DFT results

Compound  Space group  System  Theory  Computed energy band gap [eV]
CePuCl5  P21/m  -  r²SCAN+rVV10  0.06
Sn2O3  R-3  -  DFT-HSE06  3.21
Sn4Se3SC4N4F4  Pm  (001) plane strained biaxially by +1.5%  evGW0@r²SCAN  4.24
SrNiSi  C2/m  -  DFT-HSE06  0.00